Calculated properties

intermetallic Cu2HfIn [Fm-3m]; r2SCAN; energy above hull 0.0 meV/atom; cohesive energy 4.35 eV/atom; states at Fermi level 0.30 per eV per atom; unenhanced Sommerfeld coefficient 2.84 mJ/(mol K²); density 10.91 g/cm³; formation energy with spin-orbit coupling -0.211 eV/atom